First-principles data

- BaSrMgMoO6 [F-43m, #216]: r²SCAN volume of the conventional unit cell (40 atoms) 511.6 Å³, volume per atom 12.79 Å³